Within r2SCAN shifted to the HSE06 gap, Li₈Sb₂S [Immm, No. 71] is found to have a calculated optical absorption onset relative to E_g of 0.77 eV, an optical absorption edge at 10 μm⁻¹ (direct transitions only) of 3.07 eV, an absorption coefficient at 589 nm from direct transitions of 2.5 per μm and a maximum theoretical PV efficiency for a 0.5-micrometer-thick absorber (direct absorption only) of 15.3 %.
AgBSe2 [I-42d] was studied in r2SCAN shifted to the HSE06 gap, where its calculated optical absorption onset relative to E_g equals 0.27 eV, its optical absorption edge at 10 μm⁻¹ (direct transitions only) equals 3.44 eV, its absorption coefficient at 589 nm from direct transitions equals 0.00 per μm and its maximum theoretical PV efficiency for a 0.5-micrometer-thick absorber (direct absorption only) equals 6.8 %.
LiCuZrSe₃ [P2₁/m, No. 11] was studied in r2SCAN shifted to the HSE06 gap, where its calculated optical absorption onset relative to E_g equals 0.66 eV, its optical absorption edge at 10 μm⁻¹ (direct transitions only) equals 2.17 eV, its absorption coefficient at 589 nm from direct transitions equals 9.6 per μm and its maximum theoretical PV efficiency for a 0.5-micrometer-thick absorber (direct absorption only) equals 16.0 %.
Within r2SCAN shifted to the HSE06 gap, Na₃US₄ [Cmmm, No. 65] is found to have a calculated optical absorption onset relative to E_g of 0.50 eV, an optical absorption edge at 10 μm⁻¹ (direct transitions only) of 3.32 eV, an absorption coefficient at 589 nm from direct transitions of 0.00 per μm and a maximum theoretical PV efficiency for a 0.5-micrometer-thick absorber (direct absorption only) of 5.8 %.